Computed values

Calculations on NpS2 (No. 129) with PET-OMat-S (machine-learned potential) yield a unit-cell volume (6 atoms) of 119.0 Å³.
Calculations on C16H9MnO6 (No. 2) with r²SCAN+rVV10 yield a cell volume (64 atoms) of 677.8 Å³.
Calculations on 1T-chromium disulfide with rev-vdW-DF2 (remark: doubtful: the cells may be in different spin or electronic states, so their differences needn't come from the stated change) yield a volume of the conventional unit cell (3 atoms) of 50.25 Å³.
With MACE-MPA-0 (machine-learned potential), we obtain for Zr3Si2O10 (No. 12) a unit cell volume (30 atoms) of 366.1 Å³.